{"formula": "strontium technetium chloride (SrTcCl6)", "sg": "R-3", "xc": "r2SCAN+rVV10", "E_hull [meV per atom]": 25, "cohesive energy [eV/atom]": 3.78, "D_calc [g cm⁻³]": 3.17}
{"formula": "manganese platinum fluoride (MnPtF6)", "sg": "R-3", "xc": "r2SCAN+U", "E_hull [meV per atom]": 0.0, "D_calc [g cm⁻³]": 5.71, "formation energy with SOC [eV/atom]": -2.147, "lab value": "density 5.64 g/cm³ (LiSbF6 type, powder)"}
{"formula": "thallium scandium indium bromide (Tl2ScInBr6)", "sg": "R-3", "xc": "r2SCAN+rVV10", "E_hull [meV per atom]": 41, "cohesive energy [eV/atom]": 3.33, "D_calc [g cm⁻³]": 5.17, "formation energy with SOC [eV/atom]": -1.245}
{"formula": "Fe3CrV2(PO4)6", "sg": "P1", "xc": "r2SCAN+U", "E_hull [meV per atom]": 39, "D_calc [g cm⁻³]": 3.48}